Calculated properties

## AcMnGe in I41md
r2SCAN results
total spin moment per formula unit: 0.00 μB

## hafnium tantalum nitride (Hf2TaN2) in R3m
PBEsol results
total spin moment per formula unit: 0.00 μB

## Ir2InScSr3Ba3O12 in R32
r2SCAN results
total spin moment per formula unit: 0.00 μB

## titanium vanadium oxide (TiV2O6) in Cm
r2SCAN+U+rVV10 results
total spin moment per formula unit: 0.00 μB

## Y2(OH)2F4·3H2O in C2/m
r2SCAN+rVV10 results
total spin moment per formula unit: 0.00 μB

## sodium vanadium oxide (Na3VO4) in Pmn2_1
r2SCAN results
total spin moment per formula unit: 0.00 μB

## PrNi2Bi2 intermetallic in P4/nmm
r2SCAN results
remark: 4f moments left out
total spin moment per formula unit: 0.00 μB

## VMoPd4 intermetallic in P4/mmm
r2SCAN results
total spin moment per formula unit: 0.00 μB

## cesium potassium germanide (CsK3Ge9) in I4mm
r2SCAN results
total spin moment per formula unit: 0.00 μB

## chromium telluride (CrTe2) in Pnnm
PBEsol results
remark: not the ground state
total spin moment per formula unit: 0.00 μB

## 6R-TaSe2
r2SCAN+rVV10 results
total spin moment per formula unit: 0.35 μB

## CsKCrF5 in Cmcm
r2SCAN results
remark: another spin order may be lower
total spin moment per formula unit: 3.00 μB

## indium niobium molybdenum oxide (InNb2MoO6) in Amm2
r2SCAN results
total spin moment per formula unit: 0.00 μB

## calcium platinum telluride (Ca2PtTe) in Fm-3m
r2SCAN results
total spin moment per formula unit: 0.00 μB

## nickel cadmium zinc oxide (NiCd2Zn3O6) in R3
PBEsol results
remark: another spin order may be lower
total spin moment per formula unit: 2.09 μB

## sodium copper palladium oxide (Na6CuPd2O6) in Immm
r2SCAN results
total spin moment per formula unit: 0.00 μB

## lanthanum gallium silicide (LaGaSi) in I4_1md
r2SCAN+rVV10 results
total spin moment per formula unit: 0.00 μB

## LuSrO2F in P-3m1
r2SCAN results
total spin moment per formula unit: 0.00 μB

## Be3Sb2P4 in P1
r2SCAN+rVV10 results
total spin moment per formula unit: 0.00 μB

## C40 VSi2
r2SCAN results
remark: the magnetic order is undecided
total spin moment per formula unit: 0.19 μB

## cesium manganese sulfide (Cs2Mn3S4) in Ibam
HSE06 results
total spin moment per formula unit: 0.00 μB

## magnesium osmium oxide (MgOsO4) in Cmmm
r2SCAN+rVV10 results
total spin moment per formula unit: 0.00 μB

## nickel vanadium selenide (NiV2Se6) in C2/m
r2SCAN+rVV10 results
total spin moment per formula unit: 0.00 μB

## barium copper germanide (BaCu2Ge) in P6_3/mmc
r2SCAN results
total spin moment per formula unit: 0.00 μB

## phi-AgIn2 in I4/mcm
r2SCAN results
total spin moment per formula unit: 0.00 μB

## strontium cerium indium bromide (SrCeInBr6) in P-31c
r2SCAN+U results
total spin moment per formula unit: 1.00 μB

## calcium yttrium nickel silicide (CaYNi4Si4) in P4/mmm
r2SCAN results
total spin moment per formula unit: 0.00 μB

## HfTiRu2 intermetallic in P4/mmm
r2SCAN results
total spin moment per formula unit: 0.00 μB

## barium copper manganese telluride (BaCuMnTe3) in P2_1/m
r2SCAN results
remark: another spin order may be lower
total spin moment per formula unit: 4.03 μB

## Heusler AlFe2Mn
LDA results
remark: not the ground state
total spin moment per formula unit: 2.03 μB

## MnFeIr2 intermetallic in Cmcm
r2SCAN results
total spin moment per formula unit: 0.35 μB

## Fe3Zn2 in R-3m
r2SCAN results
total spin moment per formula unit: 0.00 μB